{"formula": "Al2 Ba1 La3", "sg": "Pmc2_1, #26", "xc": "r2SCAN", "real part of the dielectric function at 633 nm": -3.7, "imaginary part of the dielectric function at 633 nm": 23}
{"formula": "Ca2NbO4", "sg": "I4/mmm", "xc": "HSE06", "enthalpy of formation [eV atom⁻¹]": -2.79}
{"formula": "2D heterostructure phosphorene/WS2", "xc": "HSE06 with r2SCAN's spin-orbit shift", "computed band gap of WS2 [eV]": 2.044, "computed band gap of phosphorene [eV]": 1.554}
{"formula": "SrTiV2O8", "sg": "P-3m1", "xc": "PBEsol", "min. optical phonon freq. at Γ (imag. as negative) [cm^-1]": -51.19, "average ε_∞": 4.782, "direction-averaged n(0)": 2.187, "birefringence Δn (n_e − n_o)": -0.172}
{"formula": "In1 O1 Y3", "sg": "P4/nmm, #129", "xc": "r2SCAN", "interband imaginary permittivity ε″ at 3 eV": 8.6, "interband imaginary permittivity ε″ at 5 eV": 5.8}
{"formula": "Mg2 N6 Nb3 Sc1", "sg": "C2/m, #12", "xc": "r2SCAN", "C46 [GPa]": 33.5}
{"formula": "Cs4OsO4", "sg": "I4/m", "xc": "r2SCAN", "electric field gradient V_zz at Cs [×10²¹ V/m²]": 11.1, "quadrupole asymmetry parameter for cesium": 0.31, "magnitude of C_Q(Cs) [MHz]": 0.917, "highest Cs NQR frequency [MHz]": 0.195, "quadrupole asymmetry parameter for oxygen": 0.97}
{"formula": "MnGeO3", "sg": "C2/c", "xc": "r2SCAN+U", "Mn RMS displacement per axis at 298 K [Å]": 0.084, "Ge RMS displacement per axis at 298 K [Å]": 0.068, "O RMS displacement per axis at 298 K [Å]": 0.086}
{"formula": "C8H6Cl3NO", "sg": "Pc, #7", "xc": "r2SCAN+rVV10", "C44 [GPa]": 14.3, "C55 [GPa]": 7.1, "C66 [GPa]": 2.3, "C15 [GPa]": -1.3, "C25 [GPa]": 2.0, "C35 [GPa]": -1.0}
{"formula": "Al1 N3 Nb2 Ti3", "sg": "P4/mmm, #123", "case": "(110) slab", "xc": "r2SCAN", "work function Φ [eV]": 3.31}
{"formula": "Hf1 O3 Zn1", "sg": "R-3c, #167", "case": "electrons in the conduction band", "xc": "HSE06+SOC", "maximum power factor divided by relaxation time at 300 K [×10¹⁰ W/(m K² s)]": 2.7, "maximum power factor divided by relaxation time at 600 K [×10¹⁰ W/(m K² s)]": 7.3, "maximum power factor divided by relaxation time at 900 K [×10¹⁰ W/(m K² s)]": 13}
{"formula": "Ag1 In1 S4 Zr1", "sg": "Imma, #74", "xc": "r2SCAN", "rms displacement of Ag along the a axis at 298 K [Å]": 0.140, "√⟨u_b²⟩ of Ag at 298 K [Å]": 0.138, "√⟨u_c²⟩ of Ag at 298 K [Å]": 0.132, "rms displacement of In along the a axis at 298 K [Å]": 0.118, "√⟨u_b²⟩ of In at 298 K [Å]": 0.102, "√⟨u_c²⟩ of In at 298 K [Å]": 0.152}
{"formula": "C1 N2 Zn1", "sg": "I-42d, #122", "case": "electrons in the conduction band", "xc": "HSE06+SOC", "thermoelectric power at 900 K and a carrier density of 1e+18 cm⁻³ [μV/K]": -606, "thermoelectric power at 900 K and a carrier density of 1e+19 cm⁻³ [μV/K]": -408, "thermoelectric power at 900 K and a carrier density of 1e+20 cm⁻³ [μV/K]": -218, "thermoelectric power at 900 K and a carrier density of 1e+21 cm⁻³ [μV/K]": -80}
{"formula": "Ge2 O6 Si1", "sg": "C2/c, #15", "case": "V(O), crystallographic site 8f, atomic coordinates (0.25, 0.05, 0.71)", "xc": "r2SCAN with HSE06 band edges", "remark": "further charges may be stable", "(2+/0) defect level above the top of the valence band [eV]": 1.61, "(2+/0) defect level below the bottom of the conduction band [eV]": 4.30}
{"formula": "N2 P1 S3 Y6", "sg": "C2/m, #12", "xc": "r2SCAN", "incompressibility [GPa]": 109}
{"formula": "Co1 F2", "sg": "Pa-3, #205", "xc": "r2SCAN+U", "magnetic moment [μB per atom]": 0.00}